| compound | space group | functional | mean electron mass [electron masses] |
|---|---|---|---|
| PbGa₂I₆ | #146 | r²SCAN+rVV10 | 0.98 |
| Li₃FeAl₂O₆ | #12 | r²SCAN+U | 8.50 |